First-principles data

Y<sub>3</sub>Mg<sub>2</sub>Pd<sub>2</sub> in #65 | r2SCAN | net moment: 0.34 μB per formula unit
Mg<sub>3</sub>V<sub>2</sub>O<sub>5</sub> in #12 | r²SCAN+U | net moment: 0.00 μB per formula unit